First-principles data

[G₀W₀@r2SCAN, with spin-orbit coupling where it matters, averaged at 300 K, over all directions] PbZrSi2Se6 [P312, #149], start: r²SCAN, carriers: holes: average hole effective mass (G0W0) = 0.68 m_e